{"compound": "Rb2Tl2Se3", "space_group": "C2/m", "method": "r2SCAN+rVV10", "calculated energy gap [eV]": 0.46}
{"compound": "Na₂Am(CO₃)(PO₄)", "space_group": "P2₁/m", "method": "r2SCAN shifted to the HSE06 gap", "lowest photon energy with direct absorption coefficient α_dir ≥ 1 μm⁻¹ [eV]": 3.24, "calculated absorption edge offset above Eg [eV]": 0.12, "lowest photon energy with direct absorption coefficient α_dir ≥ 10 μm⁻¹ [eV]": 3.50, "α at 589 nm (direct transitions only) [per μm]": 0.00, "η_max of an ideal 0.5 μm thick solar cell (direct transitions only) [%]": 1.8}
{"compound": "MnPtS4", "space_group": "C2/m", "method": "r2SCAN + SOC", "magnetocrystalline anisotropy coefficient [MJ/m³]": 0.22, "magneto-crystalline anisotropy energy E_MCA [meV per magnetic atom]": 0.15}
{"compound": "La₂Fe₂Al₂C", "space_group": "C2/m", "method": "MS-PBEl", "electronic DOS in a window of about ±0.2 eV centered on the Fermi energy [states/eV per atom]": 0.642}